Calculated properties

When p-type carriers in Ag1 P15 (P1̄) is calculated with r2SCAN+SOC (remark: The undoped crystal's own electrons and holes change the coefficient by 10 μV/K or more up to 10¹⁸ per cm³ at 900 K, and the second set's often at heavier doping and lower temperature too. Those values hang on the gap, and on giving electrons and holes the same relaxation time. r2SCAN usually makes a gap too narrow. HSE06 gives these bands a gap of 1.64 eV), the thermoelectric power at 300 K and a carrier density of 1e+18 cm⁻³ is 583 μV/K, the thermoelectric power at 300 K and a carrier density of 1e+19 cm⁻³ is 386 μV/K, the thermoelectric power at 300 K and a carrier density of 1e+20 cm⁻³ is 200 μV/K and the thermoelectric power at 300 K and a carrier density of 1e+21 cm⁻³ is 38 μV/K. When p-type carriers in O6 Pd1 Te1 Zn1 (P3̄1c) is calculated with HSE06+SOC, the thermoelectric power at 300 K and a carrier density of 1e+18 cm⁻³ is 776 μV/K, the thermoelectric power at 300 K and a carrier density of 1e+19 cm⁻³ is 578 μV/K, the thermoelectric power at 300 K and a carrier density of 1e+20 cm⁻³ is 380 μV/K and the thermoelectric power at 300 K and a carrier density of 1e+21 cm⁻³ is 187 μV/K. When p-type carriers in Cd1 Cu2 S1 Se3 Sn1 (Cm) is calculated with r2SCAN+SOC (remark: The undoped crystal's own electrons and holes change the coefficient by 10 μV/K or more up to 10¹⁹ per cm³ at 300 K, up to 10²⁰ at 600 K and up to 10²⁰ at 900 K, and the second set's often at heavier doping and lower temperature too. Those values, of which some even have their sign reversed, hang on the gap, and on giving electrons and holes the same relaxation time. r2SCAN usually makes a gap too narrow. HSE06 gives these bands a gap of 0.71 eV), the thermoelectric power at 300 K and a carrier density of 1e+18 cm⁻³ is -49 μV/K, the thermoelectric power at 300 K and a carrier density of 1e+19 cm⁻³ is 274 μV/K, the thermoelectric power at 300 K and a carrier density of 1e+20 cm⁻³ is 186 μV/K and the thermoelectric power at 300 K and a carrier density of 1e+21 cm⁻³ is 67 μV/K. When holes in Sr3LaP3 (P213) is calculated with HSE06+SOC, the thermoelectric power at 300 K and a carrier density of 1e+18 cm⁻³ is 444 μV/K, the thermoelectric power at 300 K and a carrier density of 1e+19 cm⁻³ is 253 μV/K, the thermoelectric power at 300 K and a carrier density of 1e+20 cm⁻³ is 108 μV/K and the thermoelectric power at 300 K and a carrier density of 1e+21 cm⁻³ is 25 μV/K. When p-type carriers in In4 Te3 (Pnnm) is calculated with r2SCAN+SOC (remark: The undoped crystal's own electrons and holes change the coefficient by 10 μV/K or more up to 10¹⁸ per cm³ at 600 K and up to 10¹⁹ at 900 K, and the second set's often at heavier doping and lower temperature too. Those values, of which some even have their sign reversed, hang on the gap, and on giving electrons and holes the same relaxation time. r2SCAN usually makes a gap too narrow. HSE06 gives these bands a gap of 0.44 eV), the thermoelectric power at 300 K and a carrier density of 1e+18 cm⁻³ is 331 μV/K, the thermoelectric power at 300 K and a carrier density of 1e+19 cm⁻³ is 143 μV/K and the thermoelectric power at 300 K and a carrier density of 1e+20 cm⁻³ is 58 μV/K. When p-type carriers in S2 Tl1 Tm1 (R3̄m) is calculated with r2SCAN+SOC, the thermoelectric power at 300 K and a carrier density of 1e+18 cm⁻³ is 379 μV/K, the thermoelectric power at 300 K and a carrier density of 1e+19 cm⁻³ is 191 μV/K and the thermoelectric power at 300 K and a carrier density of 1e+20 cm⁻³ is 59 μV/K. When electron carriers in C₂H₂BrN₃Zn (P2₁/c) is calculated with HSE06+SOC, the thermoelectric power at 300 K and a carrier density of 1e+18 cm⁻³ is -673 μV/K, the thermoelectric power at 300 K and a carrier density of 1e+19 cm⁻³ is -475 μV/K, the thermoelectric power at 300 K and a carrier density of 1e+20 cm⁻³ is -280 μV/K and the thermoelectric power at 300 K and a carrier density of 1e+21 cm⁻³ is -103 μV/K. We ran r2SCAN+SOC on holes in Sr2Ta2O7 (Cmc21) and found that its thermoelectric power at 300 K and a carrier density of 1e+18 cm⁻³ is 697 μV/K, its thermoelectric power at 300 K and a carrier density of 1e+19 cm⁻³ is 499 μV/K, its thermoelectric power at 300 K and a carrier density of 1e+20 cm⁻³ is 302 μV/K and its thermoelectric power at 300 K and a carrier density of 1e+21 cm⁻³ is 117 μV/K. When p-type carriers in Br4 K2 Zn1 (P2₁) is calculated with r2SCAN+SOC, the thermoelectric power at 300 K and a carrier density of 1e+18 cm⁻³ is 586 μV/K, the thermoelectric power at 300 K and a carrier density of 1e+19 cm⁻³ is 389 μV/K, the thermoelectric power at 300 K and a carrier density of 1e+20 cm⁻³ is 203 μV/K and the thermoelectric power at 300 K and a carrier density of 1e+21 cm⁻³ is 71 μV/K. When electrons in CaSeO4·2H2O (C2/c) is calculated with r2SCAN+SOC, the thermoelectric power at 300 K and a carrier density of 1e+18 cm⁻³ is -435 μV/K, the thermoelectric power at 300 K and a carrier density of 1e+19 cm⁻³ is -242 μV/K, the thermoelectric power at 300 K and a carrier density of 1e+20 cm⁻³ is -86 μV/K and the thermoelectric power at 300 K and a carrier density of 1e+21 cm⁻³ is -20 μV/K. When holes in AsPO5 (P212121) is calculated with HSE06+SOC (remark: The holes are so heavy that they may hop rather than move in bands, which the calculation assumes), the thermoelectric power at 300 K and a carrier density of 1e+18 cm⁻³ is 768 μV/K, the thermoelectric power at 300 K and a carrier density of 1e+19 cm⁻³ is 569 μV/K, the thermoelectric power at 300 K and a carrier density of 1e+20 cm⁻³ is 371 μV/K and the thermoelectric power at 300 K and a carrier density of 1e+21 cm⁻³ is 170 μV/K. We ran r2SCAN+SOC on p-type carriers in B4 H16 K1 Y1 (Cmcm) and found that its thermoelectric power at 300 K and a carrier density of 1e+18 cm⁻³ is 693 μV/K, its thermoelectric power at 300 K and a carrier density of 1e+19 cm⁻³ is 495 μV/K, its thermoelectric power at 300 K and a carrier density of 1e+20 cm⁻³ is 303 μV/K and its thermoelectric power at 300 K and a carrier density of 1e+21 cm⁻³ is 137 μV/K. We ran HSE06+SOC on electron carriers in I3 Pb1 Tl1 (Cmcm) and found that its thermoelectric power at 300 K and a carrier density of 1e+18 cm⁻³ is -355 μV/K, its thermoelectric power at 300 K and a carrier density of 1e+19 cm⁻³ is -171 μV/K and its thermoelectric power at 300 K and a carrier density of 1e+20 cm⁻³ is -52 μV/K. When electron carriers in Cu2 Rb1 Ta1 Te4 (Ama2) is calculated with HSE06+SOC, the thermoelectric power at 300 K and a carrier density of 1e+18 cm⁻³ is -612 μV/K, the thermoelectric power at 300 K and a carrier density of 1e+19 cm⁻³ is -415 μV/K, the thermoelectric power at 300 K and a carrier density of 1e+20 cm⁻³ is -234 μV/K and the thermoelectric power at 300 K and a carrier density of 1e+21 cm⁻³ is -97 μV/K. We ran HSE06+SOC on electron carriers in ordered AgInTe₀.₅S₁.₅ (C2) and found that its thermoelectric power at 300 K and a carrier density of 1e+18 cm⁻³ is -249 μV/K, its thermoelectric power at 300 K and a carrier density of 1e+19 cm⁻³ is -91 μV/K and its thermoelectric power at 300 K and a carrier density of 1e+20 cm⁻³ is -25 μV/K. We ran HSE06+SOC on electron carriers in low-cristobalite AlPO₄ and found that its thermoelectric power at 300 K and a carrier density of 1e+18 cm⁻³ is -415 μV/K, its thermoelectric power at 300 K and a carrier density of 1e+19 cm⁻³ is -224 μV/K and its thermoelectric power at 300 K and a carrier density of 1e+20 cm⁻³ is -74 μV/K.